DFT results

formula & symmetry & method & daylight transmittance of a 10 nm film [%] & bandwidth of hyperbolic dispersion [eV] & average interband ε₂ between 800 and 2500 nm \\
\hline
orthorhombic Y3NbN4 & Cmmm, no. 65 & r2SCAN & 74 & 0.11 & 6.3 \\
Y5S6 & C2/m & r2SCAN & 89 & 0.00 & 7.4 \\
tetragonal MgTaN2 & P4/mmm, no. 123 & r2SCAN & 92 & 0.38 & 1.6 \\
orthorhombic Sr2Zn3Al & Fmmm, no. 69 & r2SCAN & 59 & 0.00 & 32 \\
rhombohedral SrZr3N4 & R-3m, no. 166 & r2SCAN & 88 & 0.15 & 14 \\
monoclinic Tl2AgHg2Br8 & C2/m, no. 12 & r2SCAN+rVV10 & 82 & 0.58 & 0.93 \\
monoclinic Cs2TlCu2Cl6 & C2/m, no. 12 & r2SCAN+U+rVV10 & 92 & 0.33 & 2.3 \\
tetragonal C16H4AgCl4N8 & I41/a, no. 88 & r2SCAN+rVV10 & 74 & 0.17 & 2.8 \\